Computed values

## cubic hafnium germanide (Hf3Ge) in Pm-3m, No. 221
DFT (r2SCAN) results
cell volume: 78.76 Å³
number of formula units Z: 1

## rhombohedral CsAsF6 in R-3, No. 148
DFT (r2SCAN) results
cell volume (hexagonal axes): 399.7 Å³
number of atoms in the cell: 24